Within PBEsol+DMFT, La2Rh2SiGeN2 (space group Imma, #74) (at 7.5 GPa) is found to have an electronic heat capacity coefficient γ of 6.240 mJ/(mol K²). ScNi2Si3 (space group I4/mmm, #139) (+1% uniaxial strain along [100]) was studied in PBEsol+DMFT, where its electronic heat capacity coefficient γ equals 6.960 mJ/(mol K²). Y5Al2Bi (space group I4/mcm, #140) was studied in r2SCAN, where its energy above hull equals 4 meV/atom, its cohesive energy equals 4.31 eV/atom, its states at Fermi level equals 0.72 per eV per atom, its unenhanced Sommerfeld coefficient equals 13.68 mJ/(mol K²), its density equals 5.31 g/cm³ and its formation energy with spin-orbit coupling equals -0.538 eV/atom. Within r²SCAN+rVV10, Sr6Te5Se (space group C2/m, #12) is found to have a vibrational entropy (50 K) of 88 J/(mol K), a vibrational entropy (100 K) of 232 J/(mol K), a vibrational entropy (200 K) of 420 J/(mol K), a vibrational entropy (298 K) of 535 J/(mol K), a vibrational entropy (600 K) of 743 J/(mol K) and a vibrational entropy (1000 K) of 895 J/(mol K). Within PBEsol+DMFT, Ta5Rh (space group C2/m, #12) is found to have an electronic heat capacity coefficient γ of 8.280 mJ/(mol K²). A 2D form of TiV2Se6 (space group C2/m, #12) (2 layers) was studied in PBEsol+DMFT, where its electronic heat capacity coefficient γ equals 43.767 mJ/(mol K²). Within PBEsol, MgAs2 (space group I4122) is found to have a mean linear thermal expansion coefficient at 300 K of 5.514 10⁻⁶/K, a mean Grüneisen parameter at 300 K of 0.406, a heat capacity at constant pressure at 300 K of 69.90 J/(mol K) and an entropy at 298.15 K of 102.15 J/(mol K). Cu8Al2Si (space group C2/m, #12) was studied in r2SCAN, where its energy above hull equals 32 meV/atom, its cohesive energy equals 4.05 eV/atom, its states at Fermi level equals 0.25 per eV per atom, its unenhanced Sommerfeld coefficient equals 6.4 mJ/(mol K²) and its density equals 7.43 g/cm³. Within r2SCAN, CaAgP (space group Pnma, #62) is found to have a vibrational entropy (50 K) of 12.6 J/(mol K), a vibrational entropy (100 K) of 36.9 J/(mol K), a vibrational entropy (200 K) of 76.8 J/(mol K), a vibrational entropy (298 K) of 104.1 J/(mol K), a vibrational entropy (600 K) of 154.5 J/(mol K) and a vibrational entropy (1000 K) of 192.3 J/(mol K). Mg2Pt3Ga5 (space group Cmc21) was studied in r2SCAN, where its energy above hull equals 71 meV/atom, its cohesive energy equals 4.07 eV/atom, its states at Fermi level equals 0.43 per eV per atom, its unenhanced Sommerfeld coefficient equals 10.1 mJ/(mol K²), its density equals 9.64 g/cm³ and its formation energy with spin-orbit coupling equals -0.594 eV/atom. Within r2SCAN, Co4Ga (space group I4/m, #87) is found to have an energy above hull of 44 meV/atom, a cohesive energy of 4.38 eV/atom, a states at Fermi level of 0.68 per eV per atom, an unenhanced Sommerfeld coefficient of 8.05 mJ/(mol K²) and a density of 8.91 g/cm³. Within r²SCAN, harmonic, at constant volume, ZnBe3Te4 (space group P6_3mc, #186) is found to have a harmonic heat capacity at 298 K by r2SCAN of 173.6 J/(mol K).